- (NH4)2Cd3(SO4)3(OH)2·2H2O in Cmc21, no. 36: r²SCAN+rVV10 minimum H–O interatomic distance 0.97 angstrom, minimum N–H interatomic distance 1.02 angstrom, minimum S–O interatomic distance 1.47 angstrom, minimum Cd–O interatomic distance 2.24 angstrom
- AsCNa3NiO7 in P21/m, no. 11: r²SCAN+U E_hull 0.0 meV per atom, crystallographic density Dx 3.49 g/cm^3
- AlAsBiO6 in P-31c, no. 163: HSE06 + SOC S_undoped(300 K) 4 uV/K, S_undoped(600 K) 4 uV/K, S_undoped(900 K) 9 uV/K
- Cd2Cs2HgSTe3 in C2, no. 5: r2SCAN formation energy from the elements -0.8 eV atom⁻¹
- BaLa5S6 in C2/m, no. 12: r²SCAN+rVV10 Vzz at the Ba nucleus -0.71 ×10²¹ V/m², quadrupole asymmetry parameter for barium 0.03, magnitude of CQ(Ba) 4.03 MHz, highest Ba NQR frequency 2.02 MHz
- NiNb2O6 in Pbcn, (110) surface, ending in O over O and NiNb: r²SCAN+U lowest empty surface level below the bottom of the conduction band 0.11 eV, scalar surface stress ½ Tr f (positive if tensile) -0.6 N/m
- K5ThF9 in Cmc21: r2SCAN electron Fröhlich parameter αe 5.55, effective LO phonon energy ħω_LO 36 meV
- Al3Cu2PtZr3 in P-62m, no. 189: PBEsol min. optical phonon freq. at Γ (imag. as negative) 119.8 cm-1, phonon-limited basal-plane resistivity at 300 K 66.43 uOhm cm, phonon-limited electrical resistivity ρc at 300 K 40.77 uOhm cm, λe-ph 0.262, conduction-electron mean free path at 300 K 5.180 nm
- CoW in Pm-3m, no. 221: PBEsol+DMFT (remark: not the ground state) calculated energy gap 0.0 eV
- MgCdZnO3 in P21/m: PBEsol min. optical phonon freq. at Γ (imag. as negative) 92.53 cm-1
- Au2Ba3Ca2 in C2/m, no. 12: r2SCAN shear modulus G 8.6 GPa, elastic modulus (E) 22.1 GPa, Poisson's ratio ν 0.28, crystallographic density Dx 5.22 g/cm^3, bulk modulus of elasticity 16.1 GPa, universal anisotropy 1.5
- LiMn8Al3B8 in P2/m: r2SCAN highest magnetic moment on any atom 2.60 μ_B, saturation magnetization 0.00 T, abs((N_↑ − N_↓)/(N_↑ + N_↓)) at EF 0.00 %, energy change from FM to the most stable non-FM ordering -72.2 meV per magnetic atom
- Ga2SnTe in I-42d, no. 122, at 600 K: r²SCAN+rVV10 3rd-order/2nd-order force ratio in percent for thermal displacements with classical statistics 27, percentage contribution of four-phonon processes to the scattering of heat-carrying phonons 23, percentage contribution of tunneling to thermal conductivity 4
- Ge5P6 in P21/m, no. 11: HSE06 formation energy from the elements 0.0 eV atom⁻¹
- Y2Pd3AuSi4 in P-4m2: r2SCAN Vzz at the Y nucleus -0.50 ×10²¹ V/m²
- BaCoO8V2 in P-3, no. 147: LDA (remark: doubtful: it includes the strain energy of another functional's geometry) formation energy from the elements -2.4 eV atom⁻¹
- CsNa3P4O12·4H2O in Imm2, no. 44: r²SCAN+rVV10 crystallographic density Dx 2.59 g/cm^3, E_compound − E_competing phases 36 meV per atom, cohesive energy 4.51 eV atom⁻¹
- F-43m AlAs(110) on Pnma Sr3SiO(001), fit 2: r²SCAN+rVV10 with HSE06 band edges valence-band offset (AlAs minus Sr3SiO) -1.44 eV, conduction-band offset (AlAs minus Sr3SiO) -0.140 eV
- Al2S2Se in I41md, no. 109: r2SCAN shear modulus G 23 GPa, elastic modulus (E) 55 GPa
- Ag3NbSe2Te2 in Fmm2, no. 42, on the lattice of K3NbSe2Te2: r²SCAN+rVV10+SOC mh* (harmonic average over directions) 0.705 mₑ
- Cs2NiS4Ta in C2/c, no. 15: r²SCAN+rVV10 formation energy from the elements -1.3 eV atom⁻¹
- Cl2Li4O in I4/mmm, no. 139: HSE06 calculated energy gap 6.7 eV
- PbSrTe2 in R-3m, no. 166: r²SCAN + SOC VB spin splitting 0.00 meV, valence-band spin-splitting strength αv 0.00 eV Å, spin splitting ΔCB 0.00 meV, coefficient α of the linear-in-k spin splitting in the conduction band 0.00 eV Å
- AlIrMgRh in F-43m, no. 216, +3% biaxial strain in the (001) plane: LDA electronic DOS in a window of about ±0.2 eV centered on the Fermi energy 0.284 states/eV per atom, average vF 8.681 10⁵ m/s, strain-induced change in total energy 26.32 meV per atom, average in-plane stress (σxx + σyy)/2 (tensile > 0) 10.03 GPa
- AlSc2Si2 in Immm, no. 71: r2SCAN (remark: metallic, and in good metals electrons carry most of the heat) electronic heat conductivity λe at 300 K by the Wiedemann–Franz–Lorenz law 38 W/(m K), Pugh's ratio B/G 1.49, P-wave velocity VP 7.83 km/s, transverse sound velocity 4.66 km/s, average sound velocity 5.16 km/s, Debye temp. 592 K, minimum lattice thermal conductivity κ_min 1.4 W/(m K)
- Cu3NbS2Se2 in Cmm2, no. 35: r2SCAN root mean square displacement (RMSD) of Se along the crystallographic a axis at 298 K 0.091 angstrom, rms vibrational amplitude of Se in the b direction at 298 K 0.107 angstrom, r.m.s. amplitude of thermal vibration of Se along the c-axis at T = 298 K 0.100 angstrom, root mean square displacement (RMSD) of S along the crystallographic a axis at 298 K 0.103 angstrom, rms vibrational amplitude of S in the b direction at 298 K 0.094 angstrom, r.m.s. amplitude of thermal vibration of S along the c-axis at T = 298 K 0.099 angstrom
- Br5CuRb3 in Ibam, no. 72: r²SCAN+rVV10 conduction-band effective mass 15.00 mₑ
- AlGa3O6 in P-1, no. 2, Vac_{O} center, site 2i at 0.23 0.33 0.39, in the growth that favours it most: r²SCAN with HSE06 band edges (remark: further charges may be stable) formation energy in the +2 charge state with the Fermi level at the valence band maximum -3.92 eV, formation energy in the +1 charge state with the Fermi level at the valence band maximum -0.91 eV, formation energy in the 0 charge state with the Fermi level at the valence band maximum 1.66 eV
- CuGe2In3La3 in P-62m, no. 189: r2SCAN (remark: metallic, and in good metals electrons carry most of the heat) Pugh's ratio B/G 2.00, P-wave velocity VP 3.94 km/s, transverse sound velocity 2.16 km/s, average sound velocity 2.41 km/s, Debye temp. 245 K, minimum lattice thermal conductivity κ_min 0.54 W/(m K)
- Co2Sn4Zn in R-3m, no. 166: r2SCAN N(EF) with SOC 0.45 per eV per atom
- AgNiTi4 in P4/mmm, no. 123, -2% biaxial strain in the (110) plane: r²SCAN+rVV10 calculated energy gap 0.0 eV
- MoRh6Sn in P4/mmm, no. 123: r2SCAN volume per atom 15 Å^3/atom